Computed values

Calculations on β-LaS2 with r²SCAN shifted to the HSE06 gap yield a calculated optical absorption onset relative to Eg of 1.51 eV, an energy at which direct absorption first reaches 10 per micrometre of 2.88 eV, an α_direct at λ = 589 nm of 0.0061 per μm and a theoretical maximum power conversion efficiency of a 0.5 μm thick solar cell from direct absorption of 3.5 %.